First-principles data

| formula | symmetry | system | theory | remark | result |
|---|---|---|---|---|---|
| Y2Rh3Au | R-3m | - | LDA | - | electronic DOS in a window of about ±0.4 eV centered on the Fermi energy 0.805 states/eV per atom |
| CsVBr3 | P63/mmc | - | r²SCAN+U+rVV10 | - | average atomic basin volume of cesium from Bader analysis 37.5 Å3; average atomic basin volume of vanadium from Bader analysis 11.8 Å3; average atomic basin volume of bromine from Bader analysis 35.2 Å3 |
| disodium molybdate (Na2MoO4) | Fd-3m | - | r2SCAN | - | maximum phonon wavenumber 918 cm-1; highest zone-centre LO frequency 916 cm-1; phonon band center 347 cm-1; Debye temperature θD from the average phonon frequency 666 K; largest phonon DOS gap 413 cm-1; zero-point energy 64.6 meV per atom |
| SbNS2F6 | C2/m | at 2 GPa | HSE06+D3(BJ) | - | lowest optical-branch frequency at the BZ center (negative for an imaginary mode) 64.24 cm-1 |
| Ti2MoFe6 | I41/amd | (114) surface | r2SCAN | - | surface energy per unit area 2.71 J/m² |
| Ga2NSb | P3m1 | - | r2SCAN | - | electronic DOS in a window of about ±0.4 eV centered on the Fermi energy 0.254 states/eV per atom |
| Nb5SiB2 | I4/mcm | - | r2SCAN | - | bulk modulus B0 227 GPa |
| Cmcm SnSe(010) on Pnma SrHfO3(010) | - | - | r²SCAN+rVV10 | - | work of separation (WoS) 0.959 J/m²; minimum atom–atom distance between film and substrate 2.69 Å; interface dipole Δ 0.421 eV |
| bulk 2H-moly disulfide | P63/mmc | Hf(i) diffusion, neutral | HSE06 | In r2SCAN a form with the displaced host atom further from the guest, or the host further rearranged, lies up to 0.3 eV below the lowest compact form; If the spin changes on the way, to 2 unpaired electrons, the barrier in r2SCAN could be as low as 1.14 eV | migration energy in the (0 0 1) plane 1.51 eV |
| Sr2Pd6AlAs | R-3m | - | r2SCAN | - | reflectance (λ = 450 nm) 49 %; reflectance (λ = 550 nm) 51 %; reflectance (λ = 633 nm) 51 %; reflectance (λ = 650 nm) 52 % |
| half-Heusler ZrPtPb | - | - | r²SCAN with spin–orbit coupling | - | VB split-off energy 0.61 eV; spin splitting of the valence band 0.00 meV; magnitude of the conduction-band spin splitting 100 meV; conduction-band spin-splitting coefficient α 0.70 eV Å |
| Y12Fe2Ru3Pb | Immm | - | r2SCAN | - | net spin moment 0.20 Bohr magnetons per atom |